Calculated properties

- ordered Mg0.75Cd0.25Se (P-43m): r2SCAN+rVV10 E_form -1.27 eV atom⁻¹
- Cr4ZrSe8 (P-3m1), +2.25% biaxial strain in the (0001) plane, other dimensions held: r2SCAN theoretical band gap 0.00 eV